[r²SCAN] YPt2NiGa4 [R-3m, rhombohedral]: volume of the unit cell (hexagonal axes) = 393.3 Å³, number of formula units Z = 3, volume per atom = 16.39 Å³
[r2SCAN+rVV10] AuRuF7 [C2/c, monoclinic]: volume of the unit cell = 554.4 Å³, number of atoms in the cell = 36
[PBE+D3(BJ)] BiSbSe2Te [R3m]: volume of the unit cell (hexagonal axes, Z = 3) = 433.3 Å³
[PET-OMAD-S (machine-learned potential)] L12 Cu3Pt: volume of the unit cell = 49.28 Å³, number of atoms in the cell = 4
[PET-OMat-S (machine-learned potential)] Fe3Pt2 [I4/mmm, tetragonal]: volume of the unit cell = 134.9 Å³, number of atoms in the cell = 10
[rigid-ion Morse (force field)] SnGeO4 [Pnc2, orthorhombic]: volume of the unit cell = 127.5 Å³, number of formula units Z = 2
[SevenNet-0 (machine-learned potential)] CuAl4 [R-3m, rhombohedral] (remark: doubtful: it relaxed to a cell whose proportions differ from the given one's by over 8%): volume of the unit cell (hexagonal axes) = 231.9 Å³, number of atoms in the cell = 15
[PBE] ZnHgSSe [P3m1, trigonal]: volume of the unit cell = 100.7 Å³, number of formula units Z = 1, volume per atom = 25.19 Å³
[r2SCAN+rVV10] BaSrI3 [Cmc2_1, orthorhombic]: volume of the unit cell (Z = 8) = 1698 Å³
[rev-vdW-DF2] WMoSe4 [P-6m2, hexagonal]: volume of the unit cell = 123.6 Å³, number of formula units Z = 1
[PBE] ZrWN2 [R-3m]: volume of the unit cell (hexagonal axes) = 131.9 Å³, number of atoms in the cell = 12
[PBEsol] NiRu [P4/mmm, tetragonal]: volume of the unit cell (Z = 1) = 23.83 Å³
[PBEsol] Ni2GeSi [Pmn21]: volume of the unit cell = 99.73 Å³, number of formula units Z = 2, volume per atom = 12.47 Å³
[MACE-MPA-0+D3(BJ) (machine-learned potential)] Mg3ZnO4 [Pm-3m]: volume of the unit cell = 76.01 Å³, number of atoms in the cell = 8, volume per atom = 9.502 Å³
[PET-MAD (a learned potential that was trained on r2SCAN), at its own relaxed structure and not DFT's] trigonal antimony triiodide: volume of the unit cell (hexagonal axes) = 1034 Å³, number of formula units Z = 6
[SevenNet-0 (machine-learned potential)] pyrite-type magnesium ditelluride: volume of the unit cell (Z = 4) = 360.9 Å³
[PBEsol+D3] defect chalcopyrite HgGa2S4 [I-4]: volume of the unit cell (Z = 2) = 303.7 Å³
[r²SCAN] Sc4O4N [R-3m, rhombohedral]: volume of the unit cell (hexagonal axes) = 302.7 Å³, number of atoms in the cell = 27, volume per atom = 11.21 Å³
[r2SCAN+rVV10] Li2H4TeO6 [C2/c, monoclinic]: volume of the unit cell = 428.0 Å³, number of formula units Z = 4
[r2SCAN+rVV10] BiGe4Te5 [Immm, orthorhombic]: volume of the unit cell (Z = 2) = 550.8 Å³, volume per atom = 27.54 Å³
[PET-OMAD-S (machine-learned potential)] LiW6Se8 [R-3, rhombohedral]: volume of the unit cell (hexagonal axes) = 897.0 Å³, number of atoms in the cell = 45
[PET-MAD-S 1.6+D3(BJ) (machine-learned potential)] β-GaS [P63/mmc]: volume of the unit cell = 171.2 Å³, number of formula units Z = 4
[r²SCAN] CsGaS2-mC16 [C2/c]: volume of the unit cell (Z = 4) = 504.2 Å³
[N12] Zr4B2TeSe [P-6m2, hexagonal]: volume of the unit cell = 140.4 Å³, number of formula units Z = 1, volume per atom = 17.55 Å³
[PET-MAD-S 1.6 (machine-learned potential)] RbBiSeTe [R3m, rhombohedral]: volume of the unit cell (hexagonal axes, 12 atoms) = 429.4 Å³, volume per atom = 35.79 Å³
[r²SCAN] TiMo2Sb [P4/nmm, tetragonal]: volume of the unit cell = 150.2 Å³, number of formula units Z = 2
[r²SCAN] ordered Sr3In0.5Al0.5 [I4/mmm, tetragonal]: volume of the unit cell (16 atoms) = 704.3 Å³
[r²SCAN] HfPbO4 [I-4m2, tetragonal]: volume of the unit cell (12 atoms) = 179.8 Å³
[r2SCAN+U] Ca2Ni2O5 [Pbam]: volume of the unit cell = 200.3 Å³, number of atoms in the cell = 18
[PW91] TiIrO4 [Cmmm]: volume of the unit cell = 130.1 Å³, number of atoms in the cell = 12
[PET-OMat-S (machine-learned potential)] Fe3NiSbAs7 [Pm, monoclinic]: volume of the unit cell (Z = 1) = 194.1 Å³, volume per atom = 16.18 Å³
[PBE] FeSi [P6/mmm]: volume of the unit cell = 78.06 Å³, number of atoms in the cell = 6